DFT results

| compound | space group | functional | result |
|---|---|---|---|
| Ba₃Ag₂Zn₂P₄ | P3̄m1 | r2SCAN+rVV10 | E_above_hull 55 meV atom⁻¹; cohesive energy Ec 3.60 eV atom⁻¹; density of states at the Fermi level 0.03 per eV per atom; bare Sommerfeld coefficient 0.8 mJ/(mol K²); mass density 5.50 g/cm^3 |
| Mn₃Cr₃S₈ | R3̄m | r²SCAN | E_above_hull 12 meV atom⁻¹; cohesive energy Ec 4.19 eV atom⁻¹; density of states at the Fermi level 0.24 per eV per atom; bare Sommerfeld coefficient 7.8 mJ/(mol K²); mass density 3.69 g/cm^3 |
| Y2Nb4In3C3 | C2/c | r²SCAN | E_above_hull 48 meV atom⁻¹; cohesive energy Ec 5.94 eV atom⁻¹; density of states at the Fermi level 0.44 per eV per atom; bare Sommerfeld coefficient 12.5 mJ/(mol K²); mass density 7.33 g/cm^3 |
| LaIrSb | P6̄2m | r²SCAN | E_above_hull 108 meV atom⁻¹; cohesive energy Ec 5.46 eV atom⁻¹; density of states at the Fermi level 0.69 per eV per atom; bare Sommerfeld coefficient 4.86 mJ/(mol K²); mass density 10.81 g/cm^3; formation energy E_f calculated with spin–orbit coupling (SOC) -0.906 eV atom⁻¹ |